| crystal | symmetry | theory | remark | result |
|---|---|---|---|---|
| half-Heusler TiRhSb | No. 216 | r²SCAN+rVV10 | - | net moment 0.00 μB/formula unit |
| Nb4Ni5Sn5 | No. 82 | r²SCAN | - | magnetic moment per formula unit 0.00 μB |
| MnW3Fe2B4 | No. 38 | PBEsol | another spin order may be lower | magnetic moment 4.78 μB per formula unit |
| CaCdBe(SO4)F4 | I-4m2 | HSEsol | - | total spin moment 0.00 μB per formula unit |
| Na2Cd2IrO6 | C2/m | r²SCAN | - | total magnetization per formula unit 0.00 μ_B |
| CsHfF5 | No. 8 | r²SCAN | - | total magnetic moment 0.00 μB per formula unit |
| Hf3TiWC4 | Cm | r²SCAN | - | total moment μ_tot 0.00 μB per formula unit |
| LuFeSi | No. 189 | r²SCAN+SOC | another spin order may be lower | total spin moment 2.51 μB/formula unit |
| zircon GdVO4 | - | rVV10 | in its own antiferromagnetic order | total spin moment 0.00 μB per formula unit |
| BeMn4Se2Te3 | No. 8 | HSE06 | not the ground state | magnetic moment per formula unit 20.0 μB |
| LiAgAl2Te4 | No. 7 | r²SCAN | - | magnetic moment 0.00 μB per formula unit |
| Cs3Rb2IrO6 | C2/m | r²SCAN | - | net magnetic moment 2.00 μB per formula unit |
| La2PdO2S2 | No. 71 | HSE06 | - | total magnetic moment 0.00 μB/formula unit |
| MgBe2As2 | No. 164 | r²SCAN | - | total magnetic moment per formula unit 0.00 μB |
| MgMn2Rh2P4 | Cmcm | r²SCAN+rVV10 | - | total spin moment per formula unit 0.00 μB |
| La4Ga3FeO12 | No. 2 | LDA | other calculations of this phase find no net moment | net magnetic moment 5.0 μB per formula unit |
| MgCu2CrF7 | No. 74 | PBE+U | another spin order may be lower | magnetic moment per formula unit 3.00 μB |
| AgMnRhCl6 | No. 163 | r²SCAN+U | - | magnetic moment 0.00 μB per formula unit |
| Sc2Si2O7 | No. 2 | r²SCAN | - | magnetic moment 0.00 μB/formula unit |
| TiF2 | No. 225 | r²SCAN+rVV10 | other calculations of this phase find no net moment | net magnetic moment 2.00 μB per formula unit |
| BaLu2Se4 | No. 62 | r²SCAN+rVV10 | - | magnetic moment 0.00 μB per formula unit |
| Mn4NiIn5 | No. 123 | PBEsol | another spin order may be lower | total moment μ_tot 11.44 μB per formula unit |
| Fe6CN | P312 | r²SCAN | - | magnetic moment 14.28 μB per formula unit |
| Ba18Sr35SnO54 | No. 1 | r²SCAN | - | total magnetic moment per formula unit 0.00 μB |